Calculated properties

- Sr2IrPtGa4 (Amm2): DFT-r2SCAN (remark: metallic, and in good metals electrons carry most of the heat) bulk over shear modulus 2.16, longitudinal sound speed 3.62 km/s, transverse sound speed 1.93 km/s, mean sound speed 2.16 km/s, Debye temperature 231 K, minimum lattice thermal conductivity 0.54 W/(m K)